Computed values

W2V3Nb (No. 65)
functional: DFT-r2SCAN
average Bader volume of Nb: 16.5 Å3
average Bader volume of V: 11.0 Å3
average Bader volume of W: 19.7 Å3

Sc5Si2As (No. 140)
functional: DFT-r2SCAN
modulus of rigidity: 52.5 GPa
Young's modulus E: 132 GPa
Poisson's ratio ν: 0.25
theoretical density: 3.78 g/cm³
bulk modulus of elasticity: 87.6 GPa
universal anisotropy factor AU: 0.87

Ga4AgNi (No. 123), [001] axis strained uniaxially by -2%
functional: DFT-r2SCAN
average volume per atom: 17 Å^3/atom

Im-3m Ta(110) on R-3m SrSn2As2(0001)
functional: r²SCAN+rVV10
W_sep: 1.58 J/m^2
closest atomic contact across the interface: 2.76 Å
ΔΦ (Ta relative to SrSn2As2): 1.16 eV

chalcopyrite GaAgTe2
functional: an optimally tuned hybrid with spin-orbit coupling
calculated bandgap: 1.1 eV
measured: band gap = 1.32 eV (chalcopyrite, 300 K)

SrAuSi3 (I4mm), (100) surface, ending in SrAuSi3 over SrAuSi3
functional: DFT-r2SCAN
Δz of surface Sr (positive away from the slab center): -0.06 Å
Δz of surface Au (positive away from the slab center): -0.28 Å

FeAg2F5 (No. 71)
functional: r²SCAN+U
mean on-site force constant Φii of Ag: 58 N/m
mean on-site force constant Φii of Fe: 325 N/m
mean on-site force constant Φii of F: 101 N/m

AgYSrS3 (No. 62)
functional: DFT-r2SCAN
convex hull distance ΔE_hull: 25 meV/atom
E_coh per atom: 4.80 eV/atom
theoretical density: 4.48 g/cm³

LaTiSi3 (P63/mmc)
functional: DFT-r2SCAN
La 5d contribution to N(EF) in states per eV per La atom: 0.17
La 4f contribution to N(EF) in states per eV per La atom: 0.085
Ti 3d contribution to N(EF) in states per eV per Ti atom: 0.64
Si 3p contribution to N(EF) in states per eV per Si atom: 0.13

Mg6SiO8 (No. 225)
functional: DFT-r2SCAN
electron Fröhlich coupling constant: 1.74
electron polaron stabilization energy: 165 meV
electron-polaron mass m_pol: 0.55 m_0
hole Fröhlich coupling constant: 6.80
average energy of the polar longitudinal-optic modes: 93 meV

RuCuAgO4 (No. 74)
functional: DFT-r2SCAN
bulk-to-shear modulus ratio: 4.47
speed of longitudinal sound waves: 5.05 km s⁻¹
S-wave velocity VS: 2.10 km s⁻¹
Debye-averaged speed of sound: 2.37 km s⁻¹
θD: 308 K
theoretical minimum κL: 0.98 W/(m K)

ZnLiI3 (No. 2)
functional: r²SCAN+rVV10 shifted to the HSE06 gap
photon energy at which the direct absorption coefficient reaches 1 μm⁻¹: 4.45 eV
calculated onset energy in excess of the band gap Eg: 0.32 eV
photon energy at which the direct absorption coefficient reaches 10 μm⁻¹: 4.86 eV
linear absorption coefficient (direct transitions, 589 nm): 0.00 per μm
ideal solar conversion efficiency of a 0.5 micron thick PV cell without phonon-assisted absorption: 0.0 %

TiTaHf2O8 (No. 21)
functional: optPBE-vdW
ΔEf: -3.4 eV/atom

hexagonal MgRbF3 (No. 194), H_i center
functional: DFT-HSE06
ε(+1/−1) − Ev: 6.78 eV
Ec − ε(+1/−1): 2.51 eV

Al4MnZnSe8 (No. 81), absolute temperature 300 K
functional: r²SCAN+rVV10
phonon thermal conductivity (κph): 6.8 W/(m K)
lattice contribution to thermal conductivity in the isotopically pure limit: 7.0 W/(m K)
lattice thermal conductivity including grain-boundary scattering (100 nm grains): 3.5 W/(m K)
phonon thermal diffusivity Dph: 4.4 mm²/s
ρc_v: 1.56 MJ/(m³ K)
heat-capacity-weighted anharmonic phonon linewidth as a percentage of frequency: 0.79

Ir3Ca (No. 164)
functional: DFT-r2SCAN
remark: the magnetic order is undecided
largest atom-resolved magnetic moment: 0.28 μB
volume magnetization μ0M: 0.00 T
absolute spin polarisation at the Fermi level: 0.00 %
energy change from FM to the most stable non-FM ordering: -1 meV per magnetic atom